Calculations on monoclinic CsTiBr3 in No. 12 with r2SCAN+U+rVV10 yield an energy above the hull (EAH) of 0.0 meV/atom and a volumetric mass density of 4.33 g/cm^3.
Calculations on tetragonal Ag12Zn3Sn in No. 123 with r2SCAN yield a shear modulus G of 25.8 GPa, an E of 71.2 GPa, a Poisson's coefficient ν of 0.38, a volumetric mass density of 9.79 g/cm^3, a modulus of hydrostatic compression of 99.6 GPa and a universal anisotropy index (5G_V/G_R + K_V/K_R − 6) of 2.2.
Calculations on ZnCr2Se4 in Fd-3m with rev-vdW-DF2 yield a formation enthalpy of -0.57 eV per atom.
Calculations on the (311) surface of α-MnSe in Fm-3m (ending in half a plane of Se over Mn) with r2SCAN yield a surface relaxation Δz of the outer Se atoms (relative to the slab center, outward positive) of 0.22 angstrom.
Calculations on orthorhombic Mg30FeCrO32 in No. 47 with r2SCAN+U yield a local magnetic moment on Fe of 3.42 Bohr magnetons and a local magnetic moment on Cr of -3.14 Bohr magnetons.
Calculations on H as an interstitial at the interface of In0.5Ga0.5P on GaAs(001) (1.56×10¹⁴ per cm²) with r2SCAN yield a relative energy of an interstitial in the bulk of GaAs (main interface site as zero) of 0.21 eV, an energy of an interstitial at the interface relative to the main interface site of 0.00 eV and a relative energy of an interstitial in the bulk of In0.5Ga0.5P (main interface site as zero) of -0.05 eV.
With HSE06 + spin-orbit coupling, we obtain for mobile electrons in orthorhombic Ba2ZnSb2 in No. 72 a peak relaxation-time-normalized power factor at room temperature of 6.6 ×10¹⁰ W/(m K² s), a peak relaxation-time-normalized power factor at 600 K of 23 ×10¹⁰ W/(m K² s) and a peak relaxation-time-normalized power factor at 900 K of 44 ×10¹⁰ W/(m K² s).
Calculations on monoclinic C2H6O6Zn in No. 14 with r2SCAN+rVV10 shifted to the HSE06 gap yield a refractive index (589 nm, 43° from c) of 1.53, a real part of the refractive index for E ∥ b at 589 nm of 1.54 and a refractive index at 589 nm for light polarized at 34° to a of 1.61.
With r2SCAN, we obtain for rhombohedral PdAuSe2 in No. 166 a Pd 4d contribution to N(E_F) in states per eV per Pd atom of 0.67, an Au 5d contribution to N(E_F) in states per eV per Au atom of 0.083 and a Se 4p contribution to N(E_F) in states per eV per Se atom of 0.49.
With r2SCAN, we obtain for trigonal Mg3Zn8Sn in No. 156 a bandwidth of hyperbolic dispersion of 0.00 eV and an avg. Im ε_inter for λ from 800 to 2500 nm of 111.
Calculations on the point defect F_O in monoclinic Ca11Al14O32 in No. 5 (4c site (0.22, 0.3, 0.63), most favorable growth conditions for this defect) with r2SCAN with HSE06 band edges yield an E_f(q = +1, E_F = E_VBM) of -3.58 eV and an E_f(q = -1, E_F = E_VBM) of 5.85 eV.
Calculations on the point defect Ga_i in wurtzite gallium(III) nitride in No. 186 with HSE06 (remark: further charges may be stable) yield a (3+/2+) CTL above the VBM of 2.02 eV, a (3+/2+) CTL below the CBM of 1.17 eV, a (2+/+) CTL above the VBM of 2.42 eV, a (2+/+) CTL below the CBM of 0.78 eV and a (+/0) CTL below the CBM of 0.03 eV.
Calculations on a (110) slab of monoclinic CdSiAsP in No. 9 with r2SCAN+rVV10 yield a surface energy σ of 0.95 J/m².
With vdW-DF3-opt2, we obtain for A15 V3Sn a formation enthalpy of -0.07 eV per atom. In the lab, V3Sn (Pm-3n) shows a formation enthalpy of -66.9 kJ/mol, or -0.173 eV/atom (cubic, 298 K).
With r2SCAN+rVV10 shifted to the HSE06 gap, we obtain for monoclinic K2SrNpS4 in No. 10 a computed absorption edge offset above E_g of 0.39 eV, an optical absorption edge at 10 μm⁻¹ (direct transitions only) of 3.27 eV, a direct optical absorption coefficient α at λ = 589 nm of 0.00 per μm and a limiting efficiency of a 0.5-micrometre-thick solar cell based on the direct absorption spectrum of 6.8 %.
Calculations on monoclinic Na2HPO4 (sodium phosphate dibasic) in No. 4 with r2SCAN yield a VB1–VB2 splitting of 0.00 eV.
With r2SCAN+rVV10, we obtain for tetragonal BaSrGa in No. 107 a monolayer strain on release from the crystal of -1.0 %, a center-to-center distance between adjacent layers in the bulk of 7.35 angstrom and a min. interlayer contact length of 4.62 angstrom.
With r2SCAN+rVV10 with HSE06 band edges, we obtain for R3m MoS2(0001) on R-3m KHoS2(0001) (remark: 4f levels left out) a barrier height for holes going from MoS2 to KHoS2 of -0.55 eV and a barrier height for electrons going from KHoS2 to MoS2 of -2.32 eV.
With HSE06, we obtain for triclinic AgCrF6 in No. 2 a computed VBM–CBM gap of 2.44 eV.
Calculations on O substituting for N in Ba2RhAgN in P4/mmm (1 in 6) with r2SCAN yield an a of 5.742 angstrom, a lattice parameter c of 3.829 angstrom, a doped-site bond distance d_avg, averaged over the 2 nearest neighbours of 2.041 angstrom and a ΔV_atom/V_atom of -0.294 %.
With r2SCAN, we obtain for Sr2Zn7 in R-3m a σ_abs/V for a small spherical nanoparticle in water at λ = 400–700 nm of 17 μm²/μm³ and a σ_abs/V for a small spherical nanoparticle in water at λ = 700–1350 nm of 3.7 μm²/μm³.
With r2SCAN, we obtain for SrPdP in P63/mmc a phonon cutoff frequency of 307 cm-1, a phonon band center of 152 cm-1, an equivalent Debye temperature for the first phonon frequency moment of 292 K, a widest gap in the phonon density of states of 109 cm-1, a vibrational energy at 0 K of 28.3 meV/atom and a heat capacity per unit mass at constant volume and 298 K of 0.314 kJ/(kg K).
With PBEsol + spin-orbit coupling, we obtain for rhombohedral Ta2Nb3Mo2 in No. 166 a SC gap of 0.41 meV, a relative spread of the superconducting gap of 38 %, a London length λ_L of 39 nm, a ξ of 170 nm, a phonon-enhanced Sommerfeld coefficient of 26 mJ/(K² mol of formula units) and a DOS at E_F summed over both spin channels of 1.00 per eV per atom.
Calculations on monoclinic Sr5Zn5Ga2 in No. 12 with r2SCAN yield an elastic constant C46 of -3.8 GPa.